First-principles data

sodium bismuth oxide (Na3Bi2O6) (#5) | r²SCAN | total magnetic moment: 0.00 μB/formula unit
rutile-like manganese dicyanamide | r²SCAN | magnetic moment per formula unit: 0.00 μB
ScPSe (#62) | PBEsol | net magnetic moment: 0.00 μB per formula unit
Cs2KSbBr6 (#225) | HSEsol | net magnetic moment: 0.00 μB per formula unit
strontium silver antimonide (SrAg2Sb2) (#12) | PBEsol | magnetic moment: 0.00 μB/formula unit
KRuO4 (I41/a) | HSE06 | total spin moment: 0.00 μB per formula unit
Ta3C (Immm) | rev-vdW-DF2 | net moment: 0.00 μB/formula unit
barium gadolinium manganese oxide (BaGdMn2O5) (#123) | PBE+U (remark: another spin order may be lower) | magnetic moment: 2.00 μB/formula unit
Na3BeAlSi2O8 (#18) | r²SCAN | magnetic moment: 0.00 μB per formula unit
zirconium niobium carbide (Zr2Nb2C3) (#123) | r²SCAN | M_tot per f.u.: 0.00 μ_B
aluminum sulfide (Al2S3) (#167) | r²SCAN | magnetic moment: 0.00 μB/formula unit
potassium thallium yttrium chloride (KTl2YCl6) (#225) | r2SCAN0 | magnetic moment per formula unit: 0.00 μB
copper zinc indium sulfide (CuZn2InS4) (#31) | r²SCAN | magnetic moment per formula unit: 0.00 μB
Ba2AmHfO6 (P4/mmm) | r²SCAN | magnetic moment: 0.00 μB per formula unit
intermetallic Mn2InGa (#123) | rev-vdW-DF2 (remark: another spin order may be lower) | net moment: 4.98 μB/formula unit
intermetallic Ni13Co2 (#12) | r²SCAN (remark: another spin order may be lower) | total spin moment: 13.28 μB/formula unit